ZnScVO4 (C2/m)
functional: r2SCAN+U
m*h (22° off [101]): 4.0 m_e
m*h (13° off [10−1]): 9.9 m_e
effective mass of holes in the b direction: 12 m_e

Ti2Na5F13 (C2/m, No. 12)
functional: r²SCAN
effective mass of holes in the b direction: 5.1 m_e
effective hole mass along a direction tilted 2° from the c axis: 8.5 m_e

TaFeO4 (P2/c, No. 13)
functional: r2SCAN+U
m*h (20° off [10−1]): 1.6 m_e
hole effective mass at 23 degrees from the direction perpendicular to the bc plane: 2.1 m_e
effective mass of holes in the b direction: 5.4 m_e

CuPmCaSe3 (P2_1/m, No. 11)
functional: r2SCAN+rVV10
effective mass of holes in the b direction: 0.38 m_e
m*h (9° off [101]): 16 m_e
m*h (5° off [10−1]): 39 m_e

Cr2BiCsO8 (P-3, No. 147)
functional: r²SCAN
mh* (ab plane): 5.6 m_e
hole eff. mass (c direction): 9.4 m_e

IrHg2Br8 (C2/m, No. 12)
functional: r2SCAN+rVV10
hole effective mass mh* at 18° from the (001) normal: 2.0 m_e
hole effective mass at 18 degrees from the crystallographic a direction: 3.3 m_e
effective mass of holes in the b direction: 6.0 m_e

PbFe3P4O14 (P2_1/c, No. 14)
functional: r2SCAN+U
effective mass of holes in the b direction: 16 m_e

CoGdTeO6 (P-31c, No. 163)
functional: r2SCAN+U
mh* (ab plane): 8.3 m_e
hole eff. mass (c direction): 7.0 m_e

C24H18Cl4Mn2N12 (P-1)
functional: r2SCAN+rVV10
effective hole mass at 29 degrees from the direction perpendicular to the a–c plane: 15 m_e
m*h (17° off [1−11]): 34 m_e

AlSr2H7 (C2/c, No. 15)
functional: r²SCAN
effective mass of holes in the b direction: 1.3 m_e
m*h (14° off [10−1]): 1.4 m_e
m*h (17° off [101]): 2.9 m_e

ordered Cs0.75Rb0.25H (I4/mmm, No. 139)
functional: r2SCAN+rVV10
mh* (ab plane): 0.76 m_e
hole eff. mass (c direction): 1.0 m_e

La5O10Te2Br3 (C2/m, No. 12)
functional: r²SCAN
effective mass of holes in the b direction: 2.3 m_e
hole effective mass at 6 degrees from the crystallographic a direction: 9.8 m_e
hole effective mass mh* at 6° from the (001) normal: 14 m_e

Tl2HgPuS4 (P2/m)
functional: r2SCAN+rVV10
m*h (6° off [101]): 0.30 m_e
effective mass of holes in the b direction: 0.56 m_e
m*h (14° off [10−1]): 3.9 m_e

Au2KFr (Amm2, No. 38)
functional: r²SCAN
hole eff. mass (c direction): 0.32 m_e
effective mass of holes in the b direction: 0.59 m_e
hole effective mass along the a axis: 0.78 m_e

PdRaCl5 (Immm, No. 71)
functional: r2SCAN+rVV10
hole effective mass along the a axis: 0.044 m_e
effective mass of holes in the b direction: 3.3 m_e

RbNdMnTe3 (Cmcm)
functional: r2SCAN+rVV10
hole effective mass along the a axis: 0.67 m_e
effective mass of holes in the b direction: 1.3 m_e
hole eff. mass (c direction): 4.9 m_e

HfCu2KBr8 (P-1, No. 2)
functional: r2SCAN+rVV10
effective hole mass along a direction tilted 4° from the c axis: 3.6 m_e
hole effective mass at 24 degrees from the crystallographic a direction: 14 m_e
effective hole mass at 23 degrees from the direction perpendicular to the a–c plane: 17 m_e

Al2CuKCl8 (R-3, No. 148)
functional: r2SCAN+rVV10
mh* (ab plane): 30 m_e

EuGeBr4 (C2)
functional: r2SCAN+rVV10
effective mass of holes in the b direction: 8.5 m_e

C10H18BaN2O18 (C2/m)
functional: r2SCAN+rVV10
hole eff. mass (c direction): 1.4 m_e
effective mass of holes in the b direction: 22 m_e
mh* (⊥ bc plane): 28 m_e

Cu3Mn2F12·12H2O (P-1, No. 2)
functional: r2SCAN+U
effective hole mass along a direction tilted 2° from the c axis: 2.1 m_e
mh* (15° from b): 18 m_e
hole effective mass at 15 degrees from the direction perpendicular to the bc plane: 25 m_e

C14H20CuN10O8 (P-1, No. 2)
functional: r2SCAN+rVV10
hole effective mass at 3 degrees from the crystallographic a direction: 5.2 m_e
effective hole mass along a direction tilted 14° from the c axis: 44 m_e

Rb4Te2S5 (Cm, No. 8)
functional: r2SCAN+rVV10
effective mass of holes in the b direction: 6.9 m_e
hole effective mass at 3 degrees from the direction perpendicular to the bc plane: 17 m_e

K2Rh2SnO6 (C2/m)
functional: r²SCAN
hole effective mass at 3 degrees from the crystallographic a direction: 8.1 m_e
effective mass of holes in the b direction: 9.0 m_e

MgK2HF3 (Immm, No. 71)
functional: r²SCAN
hole effective mass along the a axis: 1.2 m_e
effective mass of holes in the b direction: 2.2 m_e

Bi3O5 (P-1, No. 2)
functional: r²SCAN
effective hole mass at 19 degrees from the direction perpendicular to the a–c plane: 1.6 m_e
effective hole mass along a direction tilted 12° from the c axis: 2.0 m_e
hole effective mass at 17 degrees from the crystallographic a direction: 7.1 m_e

Ba2NpSe2S2 (I4/mmm)
functional: r2SCAN+rVV10
mh* (ab plane): 2.6 m_e
hole eff. mass (c direction): 3.1 m_e

C12H10O4S2 (P-1)
functional: r2SCAN+rVV10
hole effective mass mh* at 14° from the (001) normal: 4.2 m_e
hole effective mass at 5 degrees from the crystallographic a direction: 6.3 m_e
m*h (22° off [1−10]): 48 m_e

UScS3 (Cmcm, No. 63)
functional: r²SCAN
effective mass of holes in the b direction: 0.86 m_e
hole effective mass along the a axis: 1.4 m_e
hole eff. mass (c direction): 2.0 m_e

ThCrSe3 (Pnma, No. 62)
functional: r²SCAN
hole effective mass along the a axis: 1.8 m_e
hole eff. mass (c direction): 2.6 m_e
effective mass of holes in the b direction: 4.5 m_e

MnAgTlCl4 (P2_1/m, No. 11)
functional: r2SCAN+U+rVV10
effective hole mass along a direction tilted 6° from the c axis: 2.4 m_e
effective mass of holes in the b direction: 2.6 m_e
hole effective mass at 6 degrees from the direction perpendicular to the bc plane: 5.8 m_e

ZnO (I4/m)
functional: r²SCAN
mh* (ab plane): 5.3 m_e
hole eff. mass (c direction): 0.71 m_e
lab value: ZnO (wurtzite, P63mc): hole mass = 0.59 m_e (in the basal plane, A valence band), hole mass = 0.59 m_e (along c, B valence band)